Calculated properties

## RuGd6Cl10 (P-1)
r2SCAN+rVV10 results
main component V<sub>zz</sub> of the EFG tensor at Ru: -19.8 ×10²¹ V/m²
quadrupole asymmetry parameter for ruthenium: 0.18
Ru quadrupolar coupling constant C<sub>Q</sub> (absolute value): 220 MHz
frequency of the uppermost Ru NQR line: 65.6 MHz

## C11H9F2NO3 (P21)
r2SCAN+rVV10 results
main component V<sub>zz</sub> of the EFG tensor at N: -8.88 ×10²¹ V/m²
quadrupole asymmetry parameter for nitrogen: 0.18
N quadrupolar coupling constant C<sub>Q</sub> (absolute value): 4.39 MHz
frequency of the uppermost N NQR line: 3.49 MHz

## λ-manganese dioxide
r2SCAN+U results
main component V<sub>zz</sub> of the EFG tensor at Mn: -2.70 ×10²¹ V/m²
quadrupole asymmetry parameter for manganese: 0.00
Mn quadrupolar coupling constant C<sub>Q</sub> (absolute value): 21.5 MHz
frequency of the uppermost Mn NQR line: 6.46 MHz
main component V<sub>zz</sub> of the EFG tensor at O: -3.82 ×10²¹ V/m²
quadrupole asymmetry parameter for oxygen: 0.00

## K3Ac3PaS8 (R-3m)
r2SCAN+rVV10 results
main component V<sub>zz</sub> of the EFG tensor at K: -1.00 ×10²¹ V/m²
quadrupole asymmetry parameter for potassium: 0.43
K quadrupolar coupling constant C<sub>Q</sub> (absolute value): 1.45 MHz
frequency of the uppermost K NQR line: 0.750 MHz
main component V<sub>zz</sub> of the EFG tensor at Ac: 20.1 ×10²¹ V/m²
quadrupole asymmetry parameter for actinium: 0.32

## Pd<sub>12</sub>Pt<sub>3</sub>Al (P4/mmm)
r2SCAN meta-GGA results
main component V<sub>zz</sub> of the EFG tensor at Al: -0.41 ×10²¹ V/m²
quadrupole asymmetry parameter for aluminum: 0.00
Al quadrupolar coupling constant C<sub>Q</sub> (absolute value): 1.44 MHz
frequency of the uppermost Al NQR line: 0.431 MHz

## CsTl2SF (P21/m)
r2SCAN+rVV10 results
main component V<sub>zz</sub> of the EFG tensor at Cs: -2.69 ×10²¹ V/m²
quadrupole asymmetry parameter for cesium: 0.12
Cs quadrupolar coupling constant C<sub>Q</sub> (absolute value): 0.223 MHz
frequency of the uppermost Cs NQR line: 0.048 MHz
main component V<sub>zz</sub> of the EFG tensor at S: -2.94 ×10²¹ V/m²
quadrupole asymmetry parameter for sulfur: 0.60

## PdAu<sub>2</sub>Zn<sub>2</sub> (R-3m)
r2SCAN meta-GGA results
main component V<sub>zz</sub> of the EFG tensor at Pd: -3.10 ×10²¹ V/m²
quadrupole asymmetry parameter for palladium: 0.05
Pd quadrupolar coupling constant C<sub>Q</sub> (absolute value): 49.4 MHz
frequency of the uppermost Pd NQR line: 14.8 MHz
main component V<sub>zz</sub> of the EFG tensor at Zn: 3.17 ×10²¹ V/m²
quadrupole asymmetry parameter for zinc: 0.01

## MgCo<sub>5</sub>(P<sub>2</sub>O<sub>7</sub>)<sub>4</sub> (P-1)
r2SCAN+U results
main component V<sub>zz</sub> of the EFG tensor at Mg: -3.23 ×10²¹ V/m²
quadrupole asymmetry parameter for magnesium: 0.68
Mg quadrupolar coupling constant C<sub>Q</sub> (absolute value): 15.5 MHz
frequency of the uppermost Mg NQR line: 4.34 MHz